{"formula": "tetragonal BH4Na", "sg": "P42/nmc, No. 137", "case": "(001) surface, 11.6 Å film", "xc": "TPSS", "conduction band minimum below the vacuum level [eV]": 0.76}
{"formula": "Ba4Sn3O10", "sg": "I4/mmm", "case": "(001) surface, ending in O over Ba, from the bulk band edges", "xc": "r²SCAN", "conduction band minimum below the vacuum level [eV]": 1.87}